Computed values

With DFT (r2SCAN), we obtain for γ-CuTi (space group P4/nmm) an average phonon frequency of the Ti atoms of 232 1/cm and an average phonon frequency of the Cu atoms of 155 1/cm.
Calculations on Pt3Ru2 (space group I4/mmm) with DFT (r2SCAN) yield a bulk elastic modulus of 294 GPa.
Calculations on BCaLuO4 (space group Pnma) (T/K = 600) with DFT (r2SCAN) yield a third-order force as a percentage of the second-order force for classical thermal displacements of 19, a 100 × τ_4ph⁻¹/τ_total⁻¹ for heat-carrying modes of 18 and a coherences' conductivity κC as a percentage of total lattice thermal conductivity of 30.
Calculations on Zn2Mn2Nb2O9 (space group P-3c1) with a test of r2SCAN+U's magnetic order (no splitting calculated) yield an average altermagnetic splitting ⟨ΔE⟩ from HSE06 of 0.000 eV.
Calculations on AlAu3NiPd3 (space group Ama2) with SevenNet-0 (machine-learned potential) (remark: doubtful: it relaxed to a cell whose proportions differ from the given one's by over 8%) yield a highest Gamma-point phonon wavenumber of the calculated cell of 230.7 1/cm and a ΔE vs. C2/c order of -8.152 meV atom⁻¹.
With HSE06 + SOC, we obtain for positive charge carriers (holes) in tetragonal strontium dicarbide a maximum PF/τ at 300 K of 15 ×10¹⁰ W/(m K² s), a maximum PF/τ at 600 K of 44 ×10¹⁰ W/(m K² s) and a maximum PF/τ at 900 K of 66 ×10¹⁰ W/(m K² s).
With optB86b-vdW, we obtain for Al4CsLiSb2Te4 (space group P1) a volume per atom of 31.8 Å^3/atom.
Calculations on IrMg6Zn5 (space group P2/m) with DFT (r2SCAN) yield a density of states at the Fermi level with spin-orbit coupling of 0.29 per eV per atom and an atomisation energy per atom including spin-orbit effects of 2.16 eV atom⁻¹.
With DFT (r2SCAN), we obtain for Al3Mn2Os (space group P4/mmm) a total magnetic moment per atom of 1.05 Bohr magnetons per atom.
Calculations on Ba2CuLi (space group P6_3/mmc) with DFT (PBEsol) yield a ρ(300 K) for 8 nm × 8 nm wire of 107.1 micro-ohm cm.
Calculations on TlGa2UBr8 (space group P2/m) with r2SCAN+rVV10 shifted to the HSE06 gap yield a refractive index at 589 nm in a direction 33° from the a axis of 1.69, a n (λ = 589 nm, E at 33° to c) of 2.04 and an index of refraction along b at a wavelength of 589 nm of 2.22.
With DFT (r2SCAN), we obtain for BaNi2Sn (space group R-3m) a plasma frequency of 4.67 eV, a root-mean-square Fermi velocity of 5.21 ×10⁵ m/s, a ρλ of 12.9 ×10⁻¹⁶ Ω m², a lowest plasma frequency ωp of 1.38 eV, a largest intraband plasma frequency of 5.64 eV and a resistivity–mean free path product along the best axis of 8.94 ×10⁻¹⁶ Ω m².
With PBEsol+D3, we obtain for C16H22N2O4S (space group P1) (under an applied pressure of 2 GPa) a hole eff. mass (directional harmonic avg.) of 1.108 m_e.
Calculations on sulvanite copper niobium selenide (space group P-43m) (T/K = 300) with DFT (r2SCAN) yield a wavenumber below which vibrational modes carry 50% of the heat current of 29 1/cm and a wavenumber below which vibrational modes carry 90% of the heat current of 71 1/cm.
Calculations on SiO2 (101) (I-42d)/RbNdS2 (0001) (R-3m) with r2SCAN+rVV10 yield a minimum distance across the interface d_min of 2.76 Å.
With r2SCAN+rVV10 with HSE06 band edges, we obtain for the CaMg2N2 (0001) (P-3m1)/SrO (100) (Fm-3m) heterojunction a valence-band edge of CaMg2N2 above that of SrO of 2.27 eV and a conduction-band edge of CaMg2N2 above that of SrO of 0.80 eV.